Simulation summary

- orthorhombic GaCd2AgS4 [Pmn2_1]: self-consistent phonons (a learned potential corrected by r²SCAN, on DFT's structure as the potential relaxed it when warm) minimum T with no imaginary phonon modes (SCPH + r²SCAN-corrected MLIP) 0.0 K, anharmonicity score at 300 K for classical nuclei from SCPH with an r²SCAN-corrected ML potential 0.27, SCPH static frequency of the lowest cell-doubling phonon at 300 K with an r2SCAN-corrected MLIP 31 1/cm, lowest static optical phonon frequency at Γ (SCPH, r²SCAN-corrected potential, 300 K) 35 1/cm, lowest static phonon frequency in the supercell at 300 K (SCPH, r2SCAN-corrected potential) 31 1/cm, vibrational entropy at 300 K from SCPH with an r2SCAN-corrected machine-learning potential 282.4 J/(mol K)
- orthorhombic InS: self-consistent phonons (a learned potential corrected by r²SCAN+rVV10, on DFT's structure as the potential relaxed it when warm) minimum T with no imaginary phonon modes (SCPH + r²SCAN-corrected MLIP) 0.0 K, anharmonicity score at 600 K for classical nuclei from SCPH with an r²SCAN-corrected ML potential 0.33, SCPH static frequency of the lowest cell-doubling phonon at 600 K with an r2SCAN-corrected MLIP 28 1/cm, lowest static optical phonon frequency at Γ (SCPH, r²SCAN-corrected potential, 600 K) 40 1/cm, lowest static phonon frequency in the supercell at 600 K (SCPH, r2SCAN-corrected potential) 28 1/cm, vibrational entropy at 600 K from SCPH with an r2SCAN-corrected machine-learning potential 103.4 J/(mol K)
- orthorhombic K3NO4 [Pnma]: self-consistent phonons (a learned potential corrected by r²SCAN, on DFT's structure as the potential relaxed it when warm) minimum T with no imaginary phonon modes (SCPH + r²SCAN-corrected MLIP) 0.0 K, anharmonicity score at 300 K for classical nuclei from SCPH with an r²SCAN-corrected ML potential 0.24, SCPH static frequency of the lowest cell-doubling phonon at 300 K with an r2SCAN-corrected MLIP 44 1/cm, lowest static optical phonon frequency at Γ (SCPH, r²SCAN-corrected potential, 300 K) 68 1/cm, lowest static phonon frequency in the supercell at 300 K (SCPH, r2SCAN-corrected potential) 44 1/cm, vibrational entropy at 300 K from SCPH with an r2SCAN-corrected machine-learning potential 189.6 J/(mol K)